DFT results

PrYbSe$_3$ in #63
functional: r2SCAN+rVV10
B/G: 2.41
longitudinal speed of sound: 3.83 km s⁻¹
speed of sound (transverse waves): 1.98 km s⁻¹
average speed of sound: 2.21 km s⁻¹
T$_D$: 221 K
κ$_{ph}$,min: 0.49 W/(m·K)

TbCoGa in #62
functional: r2SCAN meta-GGA
remark: metallic, and in good metals electrons carry most of the heat
B/G: 2.29
longitudinal speed of sound: 3.79 km s⁻¹
speed of sound (transverse waves): 1.99 km s⁻¹
average speed of sound: 2.23 km s⁻¹
T$_D$: 255 K
κ$_{ph}$,min: 0.64 W/(m·K)

TiNb$_3$Mn$_8$ in #8
functional: r2SCAN meta-GGA
remark: metallic, and in good metals electrons carry most of the heat
B/G: 1.05
longitudinal speed of sound: 5.47 km s⁻¹
speed of sound (transverse waves): 3.54 km s⁻¹
average speed of sound: 3.89 km s⁻¹
T$_D$: 474 K
κ$_{ph}$,min: 1.2 W/(m·K)

Ca2GeSe4 in Pnma
functional: r2SCAN+rVV10
B/G: 2.49
longitudinal speed of sound: 3.91 km s⁻¹
speed of sound (transverse waves): 2.00 km s⁻¹
average speed of sound: 2.24 km s⁻¹
T$_D$: 218 K
κ$_{ph}$,min: 0.47 W/(m·K)